crystal; symmetry; system; experimental value; method; result
orthorhombic Mn2PdAu3; Cmmm, orthorhombic; -; -; r2SCAN meta-GGA; "energy above the convex hull 32 meV per atom; E_coh per atom 3.80 eV per atom; DOS at the Fermi level 0.41 per eV per atom; band-structure Sommerfeld coefficient γ_band 5.82 mJ/(mol K²); calculated density 13.71 g/cc; formation energy E_f calculated with spin–orbit coupling (SOC) -0.340 eV per atom"
monoclinic W3CrP8; Cm, monoclinic; -; -; r2SCAN meta-GGA; "energy above the convex hull 52 meV per atom; E_coh per atom 4.91 eV per atom; DOS at the Fermi level 0.18 per eV per atom; band-structure Sommerfeld coefficient γ_band 5.0 mJ/(mol K²); calculated density 8.17 g/cc; formation energy E_f calculated with spin–orbit coupling (SOC) -0.354 eV per atom"
tetragonal HfTi4MoSi4; P4/m, tetragonal; -2.4% uniaxial strain along [110]; -; PBEsol+DMFT; electronic specific-heat coefficient γ 13.04 mJ/(mol K²)
cubic LaMg3; Fm-3m, cubic; -; Sommerfeld coefficient = 3.7 mJ/(mol K²) (specific heat); r2SCAN meta-GGA; "λe-ph 0.29; percentage of the electron-phonon coupling constant λ from the three lowest branches 54 %; superconducting transition temperature 0.00 K; anisotropic superconducting transition temperature 0.00 K; Sommerfeld constant γ including the electron-phonon factor (1 + λ) 5.7 mJ/(K² mol of formula units); spin-summed Fermi-level DOS 0.47 per eV per atom"
tetragonal Ru4FeAl5; P4/mmm, tetragonal; -; -; PBEsol+DMFT; electronic specific-heat coefficient γ 33.35 mJ/(mol K²)
stannite Cu2HgSnSe4; I-42m, tetragonal; -; -; r2SCAN, harmonic, at constant volume; harmonic heat capacity at 298 K by r2SCAN 192.0 J/(mol K)
tetragonal YIn2Sn; P4/mmm, tetragonal; -; -; r2SCAN meta-GGA; "energy above the convex hull 13 meV per atom; E_coh per atom 3.54 eV per atom; DOS at the Fermi level 0.42 per eV per atom; band-structure Sommerfeld coefficient γ_band 4.00 mJ/(mol K²); calculated density 7.24 g/cc; formation energy E_f calculated with spin–orbit coupling (SOC) -0.502 eV per atom"
rhombohedral Y3Pd2; R-3, rhombohedral; -; -; r2SCAN meta-GGA; "energy above the convex hull 13 meV per atom; E_coh per atom 4.84 eV per atom; DOS at the Fermi level 1.03 per eV per atom; band-structure Sommerfeld coefficient γ_band 12.20 mJ/(mol K²); calculated density 6.49 g/cc"